Simulation summary

| Formula | Space group | Functional | Energy difference between the first and second conduction bands [eV] | Hole effective mass mp* [m₀] | DOS effective mass m*_DOS (holes) [m₀] | Effective density of states in the valence band at 300 K [cm⁻³] | Energy separation ΔE to the next valence band [eV] |
|---|---|---|---|---|---|---|---|
| Ba2RhPaO6 | Fm-3m | r2SCAN meta-GGA | 0.00 | 1.8 | 9.7 | 7.6e+20 | 0.00 |